Calculations on rhombohedral dibismuth triselenide with r²SCAN+rVV10 yield a percent a-axis strain at 1% volumetric strain of 0.16 and a per cent change in c-axis length for a unit-cell volume change of 1 per cent of 0.68.
With r2SCAN, we obtain for orthorhombic CaPtIn (Pnma, orthorhombic) a percent a-axis strain at 1% volumetric strain of 0.45, a relative change in lattice constant b (%) for a volume expansion of 1% of 0.35 and a per cent change in c-axis length for a unit-cell volume change of 1 per cent of 0.21.
With r²SCAN+rVV10, we obtain for 1T-vanadium(IV) sulfide a percent a-axis strain at 1% volumetric strain of 0.13 and a per cent change in c-axis length for a unit-cell volume change of 1 per cent of 0.75.
With r2SCAN, we obtain for hardystonite (Ca<sub>2</sub>ZnSi<sub>2</sub>O<sub>7</sub>) a percent a-axis strain at 1% volumetric strain of 0.31 and a per cent change in c-axis length for a unit-cell volume change of 1 per cent of 0.39.
Calculations on tetragonal Cs<sub>2</sub>MgH<sub>4</sub> (I4/mmm, tetragonal) with r2SCAN yield a percent a-axis strain at 1% volumetric strain of 0.28 and a per cent change in c-axis length for a unit-cell volume change of 1 per cent of 0.44.
With r2SCAN, we obtain for monoclinic Nd<sub>2</sub>MgSnO<sub>6</sub> (P2<sub>1</sub>/c, monoclinic) a percent a-axis strain at 1% volumetric strain of 0.29, a relative change in lattice constant b (%) for a volume expansion of 1% of 0.35 and a per cent change in c-axis length for a unit-cell volume change of 1 per cent of 0.34.
Calculations on orthorhombic Y<sub>2</sub>Sn<sub>5</sub> (Pmmn, orthorhombic) with r2SCAN yield a percent a-axis strain at 1% volumetric strain of 0.28, a relative change in lattice constant b (%) for a volume expansion of 1% of 0.27 and a per cent change in c-axis length for a unit-cell volume change of 1 per cent of 0.45.
Calculations on titanium(IV) oxide(B) (C2/m, monoclinic) with r2SCAN yield a percent a-axis strain at 1% volumetric strain of 0.34, a relative change in lattice constant b (%) for a volume expansion of 1% of 0.31 and a per cent change in c-axis length for a unit-cell volume change of 1 per cent of 0.34.
Calculations on Sr3Sc2O6 (I4/mmm) with r2SCAN yield a percent a-axis strain at 1% volumetric strain of 0.31 and a per cent change in c-axis length for a unit-cell volume change of 1 per cent of 0.39.
Calculations on Ag2ZnSnS4 (I-42m) with r2SCAN yield a percent a-axis strain at 1% volumetric strain of 0.39 and a per cent change in c-axis length for a unit-cell volume change of 1 per cent of 0.23.
Calculations on TiGeSi (C2/c) with r2SCAN yield a percent a-axis strain at 1% volumetric strain of 0.35, a relative change in lattice constant b (%) for a volume expansion of 1% of 0.42 and a per cent change in c-axis length for a unit-cell volume change of 1 per cent of 0.25.
With r2SCAN, we obtain for monoclinic BaPd<sub>2</sub>S<sub>4</sub> (P2<sub>1</sub>/m, monoclinic) a percent a-axis strain at 1% volumetric strain of 0.23, a relative change in lattice constant b (%) for a volume expansion of 1% of 0.29 and a per cent change in c-axis length for a unit-cell volume change of 1 per cent of 0.37.
With r2SCAN, we obtain for tetragonal ordered Cs<sub>0.25</sub>Na<sub>0.75</sub>Li<sub>3</sub>GeO<sub>4</sub> (I4/m, tetragonal) a percent a-axis strain at 1% volumetric strain of 0.36 and a per cent change in c-axis length for a unit-cell volume change of 1 per cent of 0.28.
Calculations on α-cristobalite silicon(IV) oxide with r2SCAN yield a percent a-axis strain at 1% volumetric strain of 0.29 and a per cent change in c-axis length for a unit-cell volume change of 1 per cent of 0.41.
Calculations on orthorhombic InCrO<sub>3</sub> (Pnma, orthorhombic) with r²SCAN+U yield a percent a-axis strain at 1% volumetric strain of 0.24, a relative change in lattice constant b (%) for a volume expansion of 1% of 0.46 and a per cent change in c-axis length for a unit-cell volume change of 1 per cent of 0.30.
Calculations on LiAlSe2 (Pna21) with r2SCAN yield a percent a-axis strain at 1% volumetric strain of 0.29, a relative change in lattice constant b (%) for a volume expansion of 1% of 0.40 and a per cent change in c-axis length for a unit-cell volume change of 1 per cent of 0.31.